First-principles data

When gallium rhodium selenide (GaRh3Se5) in Pmn2_1, orthorhombic is calculated with r²SCAN+rVV10, the unit cell volume is 332.8 Å³, the number of atoms in the cell is 18 and the volume per atom is 18.49 Å³.